BiSbTe in Pnma
functional: HSEsol
cell volume V: 380.0 Å³
number of formula units Z: 4